Computed values

Crystal & Space group & Functional & Result \\
\hline
tetragonal Y$_{2}$TiPt$_{3}$Si$_{4}$ (yttrium titanium platinum silicide) & P-4m2 & DFT-r2SCAN & states at Fermi level with spin-orbit coupling 0.34 per eV per atom; cohesive energy with spin-orbit coupling 5.79 eV/atom \\
cubic Pt-Ag-Bi compound PtAgBi & F-43m & DFT-r2SCAN & states at Fermi level with spin-orbit coupling 0.43 per eV per atom \\
orthorhombic Y-Co-Sn compound YCoSn & Pnma & DFT-r2SCAN & states at Fermi level with spin-orbit coupling 0.54 per eV per atom \\
cubic Ba$_{4}$Sc$_{3}$UO$_{12}$ (barium scandium uranium oxide) & Im-3m & DFT-r2SCAN & states at Fermi level with spin-orbit coupling 0.65 per eV per atom \\
orthorhombic Sc-Hf-Zr compound Sc$_{5}$HfZr$_{2}$ & Pbam & DFT-r2SCAN & states at Fermi level with spin-orbit coupling 1.33 per eV per atom; cohesive energy with spin-orbit coupling 4.58 eV/atom \\
orthorhombic Pd-Ga-Sn compound Pd$_{4}$GaSn & Pnma & DFT-r2SCAN & states at Fermi level with spin-orbit coupling 0.33 per eV per atom \\
Ti3PdPt2Zn2Al & Amm2 & DFT-r2SCAN & states at Fermi level with spin-orbit coupling 0.35 per eV per atom \\
AcOs2Si2 & I4/mmm & DFT-r2SCAN & states at Fermi level with spin-orbit coupling 0.37 per eV per atom \\
rhombohedral Ba-Au compound Ba$_{2}$Au$_{3}$ & R-3m & DFT-r2SCAN & states at Fermi level with spin-orbit coupling 0.55 per eV per atom \\
tetragonal Zr-Pt-Cu compound Zr$_{2}$Pt$_{9}$Cu & P4/mmm & DFT-r2SCAN & states at Fermi level with spin-orbit coupling 0.70 per eV per atom; cohesive energy with spin-orbit coupling 5.88 eV/atom \\
orthorhombic Ba-Au-Zn compound BaAu$_{3}$Zn$_{2}$ & Cmcm & DFT-r2SCAN & states at Fermi level with spin-orbit coupling 0.34 per eV per atom \\
monoclinic Bi$_{2}$Sc$_{6}$SbSe$_{3}$ & C2/m & DFT-r2SCAN & states at Fermi level with spin-orbit coupling 0.52 per eV per atom \\
cubic Ir-Pt compound IrPt$_{7}$ & Fm-3m & DFT-r2SCAN & states at Fermi level with spin-orbit coupling 1.58 per eV per atom; cohesive energy with spin-orbit coupling 5.26 eV/atom \\
rhombohedral Ag-In-Bi compound AgIn$_{2}$Bi & R3m & r2SCAN+rVV10 & states at Fermi level with spin-orbit coupling 0.38 per eV per atom \\
tetragonal V-Co-Pt compound VCo$_{2}$Pt & P4/mmm & DFT-r2SCAN & states at Fermi level with spin-orbit coupling 0.64 per eV per atom; cohesive energy with spin-orbit coupling 5.02 eV/atom \\
tetragonal BiInNbO$_{6}$ (bismuth indium niobium oxide) & P4$_{2}$nm & DFT-r2SCAN & states at Fermi level with spin-orbit coupling 0.18 per eV per atom \\